Calculated properties

| Compound | Symmetry | Theory | Result |
|---|---|---|---|
| monoclinic La₄Sr₃Se₈ | C2/m | r2SCAN+rVV10 | average QTAIM charge of Sr 1.46 e; average QTAIM charge of La 1.72 e; average QTAIM charge of Se -1.41 e |
| C8H8N6NiS2 | P21/c | r2SCAN+rVV10 | average QTAIM charge of Ni 1.21 e; average QTAIM charge of C 0.61 e; average QTAIM charge of N -1.35 e; average QTAIM charge of H 0.21 e; average QTAIM charge of S 0.17 e |
| monoclinic Bi₂Au₂Ca | P2₁/m | r2SCAN+rVV10 | average QTAIM charge of Ca 1.45 e; average QTAIM charge of Au -0.76 e; average QTAIM charge of Bi 0.04 e |
| Fe2SnP | Pmmn | r2SCAN meta-GGA | average QTAIM charge of Fe 0.30 e; average QTAIM charge of Sn 0.12 e; average QTAIM charge of P -0.73 e |
| sulphohalite (Na₆S₂O₈ClF) | - | r2SCAN meta-GGA | average QTAIM charge of Na 0.89 e; average QTAIM charge of S 4.08 e; average QTAIM charge of Cl -0.86 e; average QTAIM charge of O -1.47 e; average QTAIM charge of F -0.88 e |
| tetragonal Pd₄LaAs₂ | P4₂/mnm | r2SCAN meta-GGA | average QTAIM charge of La 1.63 e; average QTAIM charge of Pd -0.21 e; average QTAIM charge of As -0.40 e |
| Sr4CaCr2O6S2 | P-4m2 | r2SCAN meta-GGA | average QTAIM charge of Sr 1.57 e; average QTAIM charge of Ca 1.47 e; average QTAIM charge of Cr 1.75 e; average QTAIM charge of O -1.37 e; average QTAIM charge of S -1.50 e |
| VOF3 | P21/c | r2SCAN+rVV10 | average QTAIM charge of V 2.41 e; average QTAIM charge of O -0.58 e; average QTAIM charge of F -0.61 e |
| triclinic GeTeCl | P1̄ | r2SCAN+rVV10 | average QTAIM charge of Ge 0.69 e; average QTAIM charge of Te -0.06 e; average QTAIM charge of Cl -0.63 e |
| tetragonal Ni | I4/mmm | r2SCAN meta-GGA | average QTAIM charge of Ni 0.00 e |
| tetragonal Pu₃RbCs₄O₁₂ | I4/mmm | r2SCAN+U | average QTAIM charge of Cs 0.86 e; average QTAIM charge of Rb 0.88 e; average QTAIM charge of Pu 2.68 e; average QTAIM charge of O -1.03 e |
| monoclinic PuRb₃Cl₆ | P2₁/c | r2SCAN+U | average QTAIM charge of Rb 0.88 e; average QTAIM charge of Pu 2.07 e; average QTAIM charge of Cl -0.78 e |
| La2Co9Al | Cmmm | r2SCAN meta-GGA | average QTAIM charge of La 1.38 e; average QTAIM charge of Co -0.39 e; average QTAIM charge of Al 0.79 e |
| monoclinic IrTa₂S₆ | C2/m | r2SCAN+rVV10 | average QTAIM charge of Ir 0.44 e; average QTAIM charge of Ta 2.08 e; average QTAIM charge of S -0.77 e |
| hexagonal InPtLa | P6̄2m | r2SCAN meta-GGA | average QTAIM charge of La 1.51 e; average QTAIM charge of Pt -1.60 e; average QTAIM charge of In 0.09 e |
| orthorhombic CoZr | Pnma | r2SCAN meta-GGA | average QTAIM charge of Zr 1.34 e; average QTAIM charge of Co -1.34 e |
| orthorhombic Bi₃SbO₇ | C222₁ | r2SCAN meta-GGA | average QTAIM charge of Bi 1.99 e; average QTAIM charge of Sb 3.07 e; average QTAIM charge of O -1.29 e |
| orthorhombic TaAgRb₂Te₄ | Fddd | r2SCAN+rVV10 | average QTAIM charge of Rb 0.81 e; average QTAIM charge of Ag 0.05 e; average QTAIM charge of Ta 1.40 e; average QTAIM charge of Te -0.77 e |
| monoclinic RhGaSe₃ | P2₁/m | r2SCAN+rVV10 | average QTAIM charge of Ga 1.01 e; average QTAIM charge of Rh 0.38 e; average QTAIM charge of Se -0.46 e |
| tetragonal Np₂CuLiO₂Te₂ | P4̄m2 | r2SCAN meta-GGA | average QTAIM charge of Li 0.86 e; average QTAIM charge of Cu 0.12 e; average QTAIM charge of Np 2.00 e; average QTAIM charge of O -1.35 e; average QTAIM charge of Te -1.14 e |
| monoclinic Cd₂TlNaCl₆ | C2/c | r2SCAN+rVV10 | average QTAIM charge of Na 0.89 e; average QTAIM charge of Tl 0.76 e; average QTAIM charge of Cd 1.20 e; average QTAIM charge of Cl -0.68 e |
| orthorhombic Al₄Au₂Y | Pnma | r2SCAN meta-GGA | average QTAIM charge of Y 1.57 e; average QTAIM charge of Au -3.58 e; average QTAIM charge of Al 1.40 e |
| NaAlTa(PO4)3 | R3c | r2SCAN meta-GGA | average QTAIM charge of Na 0.91 e; average QTAIM charge of Al 2.64 e; average QTAIM charge of Ta 3.16 e; average QTAIM charge of P 3.92 e; average QTAIM charge of O -1.54 e |
| monoclinic SnSc₆P₂Se₃ | C2/m | r2SCAN meta-GGA | average QTAIM charge of Sc 1.63 e; average QTAIM charge of Sn -1.63 e; average QTAIM charge of P -1.92 e; average QTAIM charge of Se -1.44 e |